1. MgTa2N4 in Cmcm, H_i^{×}, 42-atom simulation cell: AM05 computed widest gap near the Fermi level 0.290 eV, computed gap between filled and empty levels 0.000 eV
2. Cu2AuGeS4 in I-42m: r²SCAN quadrupole coupling size (Ge) 5.46 MHz, highest NQR line (Ge) 0.910 MHz, field gradient Vzz (S) 11.1 ×10²¹ V/m², field gradient's asymmetry (S) 0.35, quadrupole coupling size (S) 18.6 MHz, highest NQR line (S) 9.49 MHz
3. AuPCl4 in P21/c: r2SCAN+rVV10 mean Bader basin volume (Au) 26.2 Å³, mean Bader basin volume (P) 9.7 Å³, mean Bader basin volume (Cl) 29.9 Å³
4. SrFe(AsO4)2 in C2/m: r2SCAN+U field gradient Vzz (As) -6.57 ×10²¹ V/m², field gradient's asymmetry (As) 0.93, quadrupole coupling size (As) 49.4 MHz, highest NQR line (As) 28.0 MHz
5. CuC3NH4I in P-1: r2SCAN+rVV10 elastic constant (C24) 8.5 GPa, elastic constant (C25) 2.3 GPa, elastic constant (C26) 9.2 GPa, elastic constant (C34) 16.9 GPa, elastic constant (C35) 2.6 GPa, elastic constant (C36) 0.5 GPa
6. La3Pt2Zn4 in C2/m: r²SCAN formation energy -0.76 eV per atom
7. Li2ZrF6 in C2/c: r²SCAN distance to the next valence band 0.05 eV
8. antiferrodistortive strontium titanium oxide: r²SCAN quadrupole coupling size (Ti) 0.618 MHz, highest NQR line (Ti) 0.132 MHz